Calculated properties

PBEsol+DMFT run on tetragonal Ni6SnAs (P4/mmm, No. 123) finished: γel = 12.440 mJ/(mol K²)
PBEsol+DMFT run on tetragonal MgCuZn2Se4 (I-42m, No. 121), -2% [100] uniaxial strain finished: γel = 10.384 mJ/(mol K²)
PBEsol+DMFT run on ErNiC2 (Amm2) finished: γel = 2.964 mJ/(mol K²)
PBEsol+DMFT run on HfNb (Fd-3m) finished: γel = 8.620 mJ/(mol K²)